Hf<sub>2</sub>Nb<sub>2</sub>O<sub>9</sub> on top of 4H-SiC was studied in r2SCAN with hybrid band edges (remark: a learned potential made the glass), where its valence-edge offset (barrier for holes) equals 2.248 eV.
Within r2SCAN and r2SCAN+rVV10, rhombohedral In<sub>7</sub>S<sub>10</sub> (R32) (remark: signs depend on the cell's orientation) is found to have an ionic contribution to the Pockels coefficient r<sub>41</sub> of -1.38 pm/V and an ionic contribution to the Pockels coefficient r<sub>11</sub> of 0.21 pm/V.
tetragonal Ru<sub>3</sub>GaGe<sub>2</sub> (P4/mmm) was studied in r2SCAN, where its bare conduction-electron plasma energy E<sub>p</sub> equals 6.45 eV, its lowest principal unscreened plasma frequency equals 5.99 eV, its solar absorptivity of the opaque material equals 42 %, its visible light transmission (VLT) through a 10 nm film equals 28 % and its average interband contribution to Im(ε) in the 800–2500 nm range equals 9.0.
triclinic C<sub>8</sub>H<sub>17</sub>ClF<sub>2</sub>N<sub>3</sub>O<sub>2</sub>P (P-1) was studied in r2SCAN+rVV10, where its effective mass of electrons equals 34.00 m_0.
rhombohedral Sc<sub>5</sub>SbSe<sub>4</sub> (R-3m) was studied in r2SCAN+rVV10, where its incompressibility equals 86 GPa.
Within r2SCAN + SOC, tetragonal AgAlGeTe<sub>4</sub> (I-4) (remark: The undoped crystal's own electrons and holes change the coefficient by 10 μV/K or more up to 10¹⁸ per cm³ at 600 K and up to 10¹⁹ at 900 K, and the second set's often at heavier doping and lower temperature too. Those values hang on the gap, and on giving electrons and holes the same relaxation time. r2SCAN usually makes a gap too narrow. HSE06 gives these bands a gap of 0.88 eV) is found to have an undoped electrical conductivity over relaxation time along the a axis at 300 K of 6.3e-05 ×10¹⁸ per Ω m s, an undoped electrical conductivity over relaxation time along the a axis at 600 K of 0.020 ×10¹⁸ per Ω m s, an undoped electrical conductivity over relaxation time along the a axis at 900 K of 0.18 ×10¹⁸ per Ω m s, an intrinsic electrical conductivity in the c direction divided by the relaxation time at 300 K of 5.8e-05 ×10¹⁸ per Ω m s, an intrinsic electrical conductivity in the c direction divided by the relaxation time at 600 K of 0.022 ×10¹⁸ per Ω m s and an intrinsic electrical conductivity in the c direction divided by the relaxation time at 900 K of 0.22 ×10¹⁸ per Ω m s.
Within r2SCAN+rVV10, monoclinic C<sub>2</sub>H<sub>12</sub>MoN<sub>6</sub>O<sub>4</sub> (P2<sub>1</sub>/m) is found to have an energy above hull (E<sub>hull</sub>) of 7 meV/atom, an atomisation energy per atom of 4.29 eV/atom and a ρ of 2.01 g/cm3.
Within r2SCAN, triclinic Sr<sub>2</sub>B<sub>5</sub>O<sub>9</sub>(OH)·H<sub>2</sub>O (P1) is found to have a H 1s electron count per atom (filled states) of 0.3, an occupied H 1s band centre relative to the VBM of -5.95 eV, a B 2p electron count per atom (filled states) of 1.1, an occupied B 2p band centre relative to the VBM of -5.09 eV, an O 2p electron count per atom (filled states) of 5.0 and an occupied O 2p band centre relative to the VBM of -2.80 eV.
The 193Ir Mössbauer spectrum of tetragonal MgIrIn (P4<sub>2</sub>/mmc) was studied in r2SCAN, where its Ir isomer shift relative to Ir metal equals -0.47 mm/s.
Within HSE06, N on O's site in Ba2Nb2O7 (Cmc21) (site 4a at 0 0.15 0.98) is found to have a (3+/2+) CTL above the VBM of 1.20 eV, a (3+/2+) CTL below the CBM of 3.06 eV, a (0/-) CTL above the VBM of 1.88 eV and a (0/-) CTL below the CBM of 2.38 eV.
Within HSE06, N on P's site next to Te on P's site in zinc-blende GaP (F-43m) is found to have an association energy (Fermi level at the valence band maximum, positive means attraction) of 0.08 eV, an association energy (Fermi level in the middle of the gap, positive means attraction) of 0.08 eV and an association energy (neutral pair from neutral constituents, positive means attraction) of 0.34 eV.
Within PBE0, RbNaAu2SeS (Amm2) is found to have a theoretical energy gap of 3.11 eV.
Within r2SCAN + SOC, electrons in wurtzite AlSb (P63mc) is found to have a peak relaxation-time-normalized power factor at 300 K of 52 ×10¹⁰ W/(m K² s), a peak relaxation-time-normalized power factor at 600 K of 110 ×10¹⁰ W/(m K² s) and a peak relaxation-time-normalized power factor at 900 K of 180 ×10¹⁰ W/(m K² s).
Within r2SCAN+U+rVV10, rhombohedral CdMn<sub>3</sub>Br<sub>8</sub> (R-3m) (300 K) is found to have a 50% thermal conductivity accumulation frequency at 100 nm grain size of 39 cm^-1 and a 90% thermal conductivity accumulation frequency at 100 nm grain size of 92 cm^-1.
Within r2SCAN, Al$_{2}$Au$_{2}$Tb (P4/nmm) is found to have a plasma frequency ω<sub>p</sub> of 5.53 eV, a square root of the mean-square Fermi velocity of 7.46 ×10⁵ m/s, a resistivity–mean free path product (ρλ) of 12.6 ×10⁻¹⁶ Ω m², an ω<sub>p</sub>,min of 4.60 eV, a max. plasma freq. of 5.94 eV and a product of resistivity and electron mean free path along the most favourable axis of 10.9 ×10⁻¹⁶ Ω m².
monoclinic Sr<sub>2</sub>Mg<sub>2</sub>P<sub>3</sub> (C2/m) was studied in r2SCAN + SOC (remark: The undoped crystal's own electrons and holes change the coefficient by 10 μV/K or more up to 10¹⁹ per cm³ at 900 K, and the second set's often at heavier doping and lower temperature too. Those values hang on the gap, and on giving electrons and holes the same relaxation time. r2SCAN usually makes a gap too narrow. HSE06 gives these bands a gap of 1.10 eV), where its σ/τ (undoped, 600 K) equals 0.0043 ×10¹⁸ per Ω m s and its σ/τ (undoped, 900 K) equals 0.082 ×10¹⁸ per Ω m s.
cubic MgIrRhAl (F-43m) (+3% equibiaxial strain in (001), other strain components zero) was studied in HSE06, where its density of states N(E) averaged over approximately E<sub>F</sub> ± 0.2 eV equals 0.219 states/eV per atom and its average v<sub>F</sub> equals 11.15 10⁵ m/s.
Within r2SCAN, syngenite K<sub>2</sub>Ca(SO<sub>4</sub>)<sub>2</sub>·H<sub>2</sub>O(001) surface (O-terminated, with O and S beneath) is found to have a theoretical surface band gap of 5.69 eV.
Within r2SCAN, RaRuF6 (R-3m) is found to have an average Ra Bader charge of 1.82 e, an average Ru Bader charge of 2.20 e and an average F Bader charge of -0.67 e.
Within r2SCAN with HSE06 band edges, a Zn-for-Mg substitution (ZnMg) in antifluorite Mg<sub>2</sub>Ge (under the most favorable growth conditions for the defect) is found to have an energy of defect formation with the Fermi level at the gap centre of 0.21 eV.
tetragonal thulium iron germanide (TmFe4Ge2) (P42/mnm, No. 136) was studied in r2SCAN, where its g(E<sub>F</sub>) equals 0.49 per eV per atom.
cubic PdPt<sub>3</sub>In<sub>4</sub> (Im-3m) (-0.75% [110] uniaxial strain) was studied in HSE06, where its atomic volume equals 17.6 A^3/atom.
Within rVV10, rhombohedral C<sub>5</sub>Bi<sub>4</sub> (R3c) is found to have an incompressibility of 44 GPa.
A F-for-Se substitution (FSe) in wurtzite CdSe (P6<sub>3</sub>mc) was studied in HSE06, where its (+/0) CTL above the VBM equals 1.57 eV and its (+/0) CTL below the CBM equals 0.02 eV.
Within r2SCAN, Ca3ScTa3N8 (R-3m) is found to have a 11 component of the elastic stiffness tensor in Voigt notation of 423 GPa, a 12 component of the elastic stiffness tensor in Voigt notation of 87.7 GPa, a 13 component of the elastic stiffness tensor in Voigt notation of 68.4 GPa, a 33 component of the elastic stiffness tensor in Voigt notation of 325 GPa, a 44 component of the elastic stiffness tensor in Voigt notation of 95.3 GPa and a 14 component of the elastic stiffness tensor in Voigt notation of -10.5 GPa.
Ba8Zr3Sb4O24 (I4/mmm) was studied in r2SCAN, where its Ba 5p electron count per atom (filled states) equals 5.9, its occupied Ba 5p band centre relative to the VBM equals -10.36 eV, its Zr 4d electron count per atom (filled states) equals 1.9, its occupied Zr 4d band centre relative to the VBM equals -3.08 eV, its Sb 5s electron count per atom (filled states) equals 0.7 and its occupied Sb 5s band centre relative to the VBM equals -7.47 eV.
Ca3LaPt2 (Pmc21) was studied in r2SCAN, where its average Ca Bader charge equals 1.26 e, its average La Bader charge equals 1.27 e and its average Pt Bader charge equals -2.52 e.
orthorhombic Ag<sub>2</sub>SnTe<sub>2</sub>Se (Cmc2<sub>1</sub>) was studied in r2SCAN+rVV10, where its total-energy difference E(nonpolar reference) − E(polar) equals 82.1 meV/atom.
Within MS2, trigonal GaAl<sub>3</sub>As<sub>3</sub>Sb (P3m1) (+1.2% isotropic strain within the (0001) plane) is found to have a theoretical lowest direct bandgap of 0.519 eV.
tetragonal YCdCr<sub>2</sub>O<sub>8</sub> (I-4m2) was studied in r2SCAN+U, where its closest Cr–O contact distance equals 1.65 angstrom, its closest Y–O contact distance equals 2.28 angstrom and its closest Cd–O contact distance equals 2.33 angstrom.
hexagonal LaCo<sub>2</sub>Ge (P6<sub>3</sub>/mmc) was studied in r2SCAN, where its La 5d electron count per atom (filled states) equals 2.2, its occupied La 5d band centre relative to E<sub>F</sub> equals -2.30 eV, its La 4f electron count per atom (filled states) equals 0.2, its occupied La 4f band centre relative to E<sub>F</sub> equals -1.88 eV, its Co 3d electron count per atom (filled states) equals 7.8 and its occupied Co 3d band centre relative to E<sub>F</sub> equals -2.66 eV.
Within r2SCAN, monoclinic BiSc<sub>3</sub>S<sub>6</sub> (P2<sub>1</sub>/m) is found to have a mean Bi Bader volume of 20.3 Å³, a mean Sc Bader volume of 10.3 Å³ and a mean S Bader volume of 26.5 Å³.